At the PET-OMAD-S+D3(BJ) (machine-learned potential) level, Ga4PAs3 (Pm, No. 6) shows a cell volume V of 170.6 Å³ and a number of atoms in the cell of 8.

According to DFT-PBEsol, β-cobalt has a volume of the conventional unit cell (4 atoms) of 41.44 Å³.

At the DFT-HSE06 level, Mn3N (P6_322, No. 182) (remark: not the ground state; doubtful) shows a unit-cell volume of 113.1 Å³ and a number of atoms in the cell of 8.

According to DFT (LDA), δ-AuSn (P63/mmc) has a unit cell volume of 87.88 Å³ and a number of atoms in the cell of 4.